Simulation summary

Within DFT (r2SCAN), CeNi3 (space group Immm) is found to have a total magnetic moment of 0.15 μB per formula unit.
Mn2FeTi3(PO4)6 (space group R3) was studied in r2SCAN+U, where its total spin moment equals 14.00 μB per formula unit.
Within DFT-PBE, ScNi4B (space group P6/mmm) is found to have a magnetic moment per formula unit of 0.00 μB.
Within PBE+U, Hg3Ni3B4O12 (space group R3) (remark: another spin order may be lower) is found to have a net magnetic moment of 2.00 μB/formula unit.
Within r2SCAN+rVV10, Zn5Cd3Br16 (space group C2) is found to have a total magnetic moment of 0.00 μB per formula unit.
Within r2SCAN+rVV10, KSbTe2 (space group R-3m) is found to have a total magnetic moment per formula unit of 0.00 μB.
Within PBE+U, CoAgAs2O7 (space group P21) (remark: another spin order may be lower) is found to have a total magnetization of 2.00 μB per formula unit.
Within DFT-PBE, VTl3O4 (space group P63) is found to have a magnetic moment per formula unit of 0.00 μB.
WMoSi2O8 (space group Immm) was studied in DFT-PBE, where its magnetic moment equals 0.30 μB/formula unit.
Within r2SCAN+rVV10, NbSI3 (space group C2) is found to have a total magnetic moment of 0.00 μB/formula unit.
Fe13CoIr2 (space group P4/mmm) was studied in PBEsol+SOC (remark: another spin order may be lower), where its total magnetic moment equals 36.18 μB/formula unit.
U2MnO6 (space group Immm) was studied in hybrid DFT (HSE06), where its net magnetic moment equals 0.00 μB per formula unit.